Crystal & Space group & System & Method & Energy barrier for 3D migration [eV] \\
\hline
Ba2CoGe2O7 & P-421m & Ba migration by the vacancy mechanism, charge: 2, path: the easiest that leads in all three directions & r2SCAN+U on a learned potential's paths & 4.21 \\